Computed values

CsBe3FeF9 [P1] | DFT (r2SCAN) (remark: another spin order may be lower) | net magnetic moment: 4.00 μB/formula unit